HfTi2Mo2N5 in R3m
functional: SevenNet-l3i5 (machine-learned potential)
cell volume V (hexagonal axes, Z = 3): 312.6 Å³
volume per atom: 10.42 Å³

tetragonal Li3BiS4 in I-42m
functional: r2SCAN+SOC
volume of the unit cell: 358.9 Å³
number of atoms in the cell: 16